DFT results

PBE gives CaPt₅ (P6/mmm) a unit cell volume of 111.2 Å³ and a number of formula units Z of 1.
HSE06 gives Ta₂Co₇ (C2/m) (remark: doubtful) a unit cell volume of 232.0 Å³ and a number of atoms in the cell of 18.
r2SCAN+D4 predicts that HgBr (I4/mmm) has a unit cell volume (8 atoms) of 245.4 Å³ and a volume per atom of 30.67 Å³.
r²SCAN gives La₂IrCl₂ (P3̄m1) a unit cell volume of 148.3 Å³, a number of atoms in the cell of 5 and a volume per atom of 29.66 Å³.
PBE predicts that Mg₂ZnPd (Fm3̄m) has a unit cell volume (16 atoms) of 269.5 Å³.
r2SCAN+rVV10 predicts that Ba₃CeVS₆ (R3̄c) has a unit cell volume (hexagonal axes) of 1704 Å³ and a number of atoms in the cell of 66.
r2SCAN+D3(BJ) predicts that C₂H₄P₄ (Cc) has a unit cell volume of 655.9 Å³ and a number of formula units Z of 4.
PBEsol predicts that VRu₄Si₃ (P4/mmm) has a unit cell volume (8 atoms) of 99.96 Å³.
HSE06+D3(BJ) predicts that Nb₂S₃O (Pm) has a unit cell volume of 104.3 Å³ and a number of atoms in the cell of 6.
PET-OMat-S (machine-learned potential) gives bcc Be a unit cell volume of 15.65 Å³, a number of atoms in the cell of 2 and a volume per atom of 7.824 Å³.
r²SCAN predicts that Sn(SeO₃)₂ (P2₁/c) has a unit cell volume (Z = 2) of 270.7 Å³.
PBE gives Sr₂RuSnO₆ (I4/m) (remark: not the ground state) a unit cell volume (Z = 2) of 264.0 Å³.
PBE predicts that D019 Ti3Sn (P63/mmc) has a unit cell volume of 144.0 Å³ and a number of atoms in the cell of 8.
r2SCAN+rVV10 gives Cs₂CdGeTe₄ (C2) a unit cell volume of 657.3 Å³, a number of formula units Z of 2 and a volume per atom of 41.08 Å³.
r2SCAN+rVV10 predicts that Sc₃AsSe₆ (Cm) has a unit cell volume of 490.6 Å³, a number of formula units Z of 2 and a volume per atom of 24.53 Å³.
PET-MAD-S 1.6 (machine-learned potential) predicts that Cs₅F₄I (C2/m) has a unit cell volume of 673.9 Å³, a number of atoms in the cell of 20 and a volume per atom of 33.69 Å³.
PBE+D3(BJ) gives NbMoSe₂Te₂ (P6̄m2) a unit cell volume of 134.3 Å³ and a number of formula units Z of 1.
OFR2 gives La₂PbSnO₆ (R3) a unit cell volume (hexagonal axes) of 479.5 Å³ and a number of formula units Z of 3.
PBE predicts that CrMoN₂ (P6₃/mmc) (remark: doubtful) has a unit cell volume (8 atoms) of 73.50 Å³.
r2SCAN+rVV10 predicts that PbMnI₄ (R3̄m) has a unit cell volume (hexagonal axes) of 676.1 Å³ and a number of atoms in the cell of 18.
PET-OMat-S (machine-learned potential) predicts that FeCu (P4/mmm) has a unit cell volume of 70.89 Å³, a number of atoms in the cell of 6 and a volume per atom of 11.82 Å³.
r²SCAN predicts that AgPSe (Pnma) has a unit cell volume (Z = 4) of 272.6 Å³ and a volume per atom of 22.71 Å³.
HSE06 gives VNi5 (Cmmm) (remark: doubtful: the cells may be in different spin or electronic states, so their differences needn't come from the stated change) a unit cell volume of 128.1 Å³ and a number of formula units Z of 2.
r2SCAN+rVV10 predicts that C₁₀H₁₀O₅Pb (P1̄) has a unit cell volume of 498.2 Å³ and a number of formula units Z of 2.